Computed values

demicheleite-(I) (BiSI) by r2SCAN+D4 => volume of the conventional unit cell 377.4 Å³, number of atoms in the cell 12
PtB in No. 139 by HISS+SOC => unit-cell volume 107.0 Å³, number of formula units Z 4
Ca2ZnAs2 in No. 139 by GGA-PBEsol => unit cell volume 273.2 Å³, number of formula units Z 2, volume per atom 27.32 Å³
LaTa7O19 in No. 6 by HSE => unit cell volume (Z = 1) 363.4 Å³